DFT results

Crystal, Space group, Theory, High-frequency dielectric constant, RI, Birefringence magnitude, sub-gap reflectivity R, αel [Å³ per formula unit]
K2In2B2P4O16(OH)2, P-1, HSE06, 2.52, 1.59, 0.016, 0.052, 29.0